Computed values

BiOS [Cmce, orthorhombic]
functional: rev-vdW-DF2
cell volume: 442.6 Å³
number of atoms in the cell: 24

LiIrS2 [P-3m1]
functional: PBEsol
cell volume: 62.26 Å³
number of formula units Z: 1
volume per atom: 15.56 Å³

AgI [Fm-3m]
functional: PBE+D3(BJ)
cell volume (Z = 4): 223.4 Å³

Ba2Mg3Cu2 [C2/m, monoclinic]
functional: r²SCAN
cell volume (14 atoms): 388.8 Å³

half-Heusler TaRhSn
functional: r²SCAN
cell volume (Z = 4): 233.2 Å³

SiSeS [C2/m, monoclinic]
functional: r2SCAN+rVV10
cell volume: 315.1 Å³
number of atoms in the cell: 12

WSF4 [I4mm, tetragonal]
functional: r2SCAN+D4
cell volume: 221.0 Å³
number of atoms in the cell: 12
volume per atom: 18.42 Å³

antifluorite Na2O
functional: PBE+D3
cell volume (12 atoms): 168.2 Å³

OsNiF6 [R-3]
functional: MS-PBEl
cell volume (hexagonal axes, Z = 3): 321.0 Å³

Cd3HgTe4 [P-4m2, tetragonal]
functional: PET-OMAD-S (machine-learned potential)
cell volume (8 atoms): 274.9 Å³

Rb2Na2HfTe4 [C222, orthorhombic]
functional: LDA
cell volume (Z = 2): 683.4 Å³

Hg2Ni2OF6 [Fd-3m, cubic]
functional: r2SCAN+U
cell volume: 1113 Å³
number of formula units Z: 8

SiC [P-6m2, hexagonal]
functional: GFN1-xTB (tight binding)
cell volume: 63.88 Å³
number of formula units Z: 2
volume per atom: 15.97 Å³

Co6B2As [Immm, orthorhombic]
functional: r²SCAN
cell volume (Z = 4): 347.4 Å³

Hf4Ni2SbAs [Pm, monoclinic]
functional: r²SCAN
cell volume (8 atoms): 144.9 Å³

Ca4N4ClF [C2]
functional: PBEsol
cell volume: 311.0 Å³
number of atoms in the cell: 20

CsHfReN4 [P63, hexagonal]
functional: r2SCAN+rVV10
cell volume (Z = 2): 296.1 Å³

Ti2NbWCo4Al4 [Cm, monoclinic]
functional: r²SCAN
cell volume (24 atoms): 324.2 Å³

cubic Sc3In
functional: PBEsol
cell volume: 88.87 Å³
number of atoms in the cell: 4

Sc3Hf9AsTe23 [P31m, trigonal]
functional: r²SCAN
cell volume (Z = 1): 1131 Å³
volume per atom: 31.42 Å³

Ni5SnS2 [I4/mmm, tetragonal]
functional: rev-vdW-DF2
cell volume: 230.8 Å³
number of formula units Z: 2
volume per atom: 14.43 Å³

Sc4AlGaN6 [Cmmm, orthorhombic]
functional: PET-OMat-S (machine-learned potential)
cell volume: 261.0 Å³
number of formula units Z: 2

CuAu-ordered InGaSb2 [P-4m2]
functional: r2SCAN+rVV10
cell volume (4 atoms): 125.9 Å³
volume per atom: 31.48 Å³

ZnTe [P6422, hexagonal]
functional: WC
cell volume: 150.3 Å³
number of formula units Z: 3

CaMg3C4N8 [R-3m]
functional: r²SCAN
cell volume (hexagonal axes): 560.0 Å³
number of atoms in the cell: 48

Ti3FeCu [Fmmm, orthorhombic]
functional: EAM (force field)
cell volume (Z = 8): 637.2 Å³
volume per atom: 15.93 Å³

Nb4VSn2Ge [I4/mcm, tetragonal]
functional: r²SCAN
cell volume: 570.9 Å³
number of formula units Z: 4
volume per atom: 17.84 Å³

ScInCS [P3m1, trigonal]
functional: LDA
cell volume: 78.08 Å³
number of formula units Z: 1

VB3 [C2/m, monoclinic]
functional: r²SCAN
cell volume (Z = 4): 123.4 Å³

cristobalite-type BPO4 [I-4]
functional: MACE-MPA-0 (machine-learned potential)
cell volume (12 atoms): 132.8 Å³

Ta8CoSi3 [P4/nnc, tetragonal]
functional: r²SCAN
cell volume (Z = 2): 381.4 Å³

In4AlP3As2 [R3m, rhombohedral]
functional: PBEsol
cell volume (hexagonal axes, 30 atoms): 762.5 Å³